Simulation summary

With DFT-r2SCAN, we obtain for amorphous AsTeSe (atomic ratio As:Te:Se = 6:36:58) (remark: a learned potential made the glass) a low-frequency dielectric constant of 20.3.

Calculations on AlBP2 (space group P-4m2) (at 8 GPa) with DFT-PBEsol yield an average volume per atom of 14.7 Å³/atom.

With DFT-HSE06, we obtain for an oxygen self-interstitial (O_i) in monoclinic P2Te2O9 (space group Cc) a (+1/0) defect level above the top of the valence band of 0.83 eV, a donor ionization energy (+1/0) of 4.24 eV, a (0/−2) defect level above the top of the valence band of 2.64 eV and a (0/−2) defect level below the bottom of the conduction band of 2.43 eV.

Calculations on orthorhombic TiRh2Pt5 (space group Pbam) with DFT-r2SCAN yield a real dielectric function ε1(633 nm) of -17 and an imaginary dielectric function ε2(633 nm) of 41.

Calculations on monoclinic U2Np3TaN6 (space group C2/m) with DFT-r2SCAN yield a U magnetic moment of -0.72 Bohr magnetons and a Ta magnetic moment of -0.06 Bohr magnetons.

With r²SCAN+rVV10, we obtain for monoclinic C11H17NO5 (space group P21) a principal EFG component Vzz at the N site of -7.96 ×10²¹ V/m², an EFG asymmetry parameter η at the N site of 0.09, an absolute value of eQV_zz/h at the nitrogen nucleus of 3.94 MHz and a position of the highest-frequency peak in the nitrogen NQR spectrum of 3.04 MHz.

Calculations on holes in trigonal TlScMo2O8 (space group P-3m1) with r²SCAN with spin–orbit coupling yield a Seebeck coefficient S at T = 600 K and doping concentration 1e+18 cm⁻³ of 754 μV/K, a Seebeck coefficient S at T = 600 K and doping concentration 1e+19 cm⁻³ of 555 μV/K, a Seebeck coefficient S at T = 600 K and doping concentration 1e+20 cm⁻³ of 359 μV/K and a Seebeck coefficient S at T = 600 K and doping concentration 1e+21 cm⁻³ of 172 μV/K.

With DFT-r2SCAN, we obtain for orthorhombic Ti3Ga2Al (space group Cmmm) a Ti 3d partial density of states at the Fermi level per eV per Ti atom of 1.07, a Ga 4s partial density of states at the Fermi level per eV per Ga atom of 0.008, a Ga 4p partial density of states at the Fermi level per eV per Ga atom of 0.15 and an Al 3p partial density of states at the Fermi level per eV per Al atom of 0.15.

Calculations on orthorhombic Ca3Al2P4 (space group Pnnm) with DFT-r2SCAN (remark: without LO-TO splitting) yield a highest optical phonon frequency at Γ of 447 cm^-1.

With r²SCAN+U, we obtain for CaCu2F6 (space group I4/mmm) a dNN(Cu–F) of 1.84 Å and a dNN(Ca–F) of 2.45 Å.

With DFT-HSE06, we obtain for cubic quadruple perovskite SrMn7O12 a calculated single-spin-channel band gap of 4.77 eV.

Calculations on orthorhombic Rb2MnCrS4 (space group Fddd) with r²SCAN+rVV10 yield an average on-site force constant of Rb of 27 N/m, an average on-site force constant of Mn of 132 N/m, an average on-site force constant of Cr of 311 N/m and an average on-site force constant of S of 124 N/m.

Calculations on EuCo2Si2 (space group I4/mmm) with DFT-PBEsol yield a plasma frequency of the majority-spin carriers of 2.2 eV, a majority-spin density of states at the Fermi level of 0.53 per eV per atom, an electron-phonon coupling strength in the majority-spin channel of 0.087, a majority-spin transport electron-phonon coupling constant of 0.091, a minority-spin plasma energy of 2.8 eV and a N(EF) for minority spin of 0.25 per eV per atom.

Calculations on triclinic K2SnSe3 (space group P-1) with r²SCAN+rVV10 yield a stiffness matrix element C11 of 33.9 GPa, a stiffness matrix element C12 of 7.6 GPa, a stiffness matrix element C13 of 7.8 GPa, a stiffness matrix element C22 of 33.6 GPa, a stiffness matrix element C23 of 15.9 GPa and a stiffness matrix element C33 of 28.4 GPa.

Calculations on hexagonal Y3Ir2PdSn3 (space group P-62m) with DFT-r2SCAN yield an average interband ε₂ between 800 and 2500 nm of 24.

Calculations on monoclinic NH4B3O5 (space group C2/c) with DFT-r2SCAN yield a r²SCAN energy gap without spin-orbit interaction of 6.45 eV.

With r²SCAN+rVV10, we obtain for orthorhombic BaLaCuSe2S (space group Cmcm) a stiffness matrix element C44 of 21.4 GPa, a stiffness matrix element C55 of 31.9 GPa and a stiffness matrix element C66 of 38.1 GPa.

Calculations on orthorhombic Cd3SSeTe (space group Imm2) with Stillinger-Weber (force field) yield a bulk modulus K of 50 GPa.

Calculations on triclinic C12H12BN8O4PbRe (space group P-1) with r²SCAN+rVV10 yield an average volume of hydrogen atoms by Bader partitioning of 6.0 Å3.

With r²SCAN+rVV10, we obtain for monoclinic Sr3Al2As4 (space group C2/c) a bulk modulus K of 51 GPa.

With DFT-r2SCAN, we obtain for tetragonal CeOsSi (space group P4/nmm) a g(EF) of 0.94 per eV per atom.

With GW (G₀W₀@r²SCAN), we obtain for columbite-type MgV2O6 a calculated minimum vertical gap between the valence and conduction bands of 3.69 eV, a Z_VBM of 0.72 and a QP weight at the CBM of 0.71.

Calculations on denningite-type MnTe2O5 with r²SCAN+U yield a frequency of the highest phonon mode of 769 cm^-1, an average phonon frequency of 326 cm^-1, a first-moment Debye temperature of 625 K, a largest gap in the vibrational density of states (VDOS) of 70 cm^-1, an energy of zero-point lattice vibrations of 60.6 meV atom⁻¹ and a gravimetric heat capacity at constant volume (298 K) of 0.403 J/g·K.

With DFT-PBEsol, we obtain for InGaO3 (space group R3c) a lowest q = 0 optical phonon frequency ν_opt (minus sign if imaginary) of 133.2 cm^-1, a κl,avg (300 K) of 10.31 W/m·K, a lattice thermal conductivity κ⊥ (normal to c) at 300 K of 10.18 W/m·K, a lattice thermal conductivity κL along c at 300 K of 10.56 W/m·K and an orientation-averaged phonon thermal conductivity at 300 K for isotopically pure material of 10.33 W/m·K.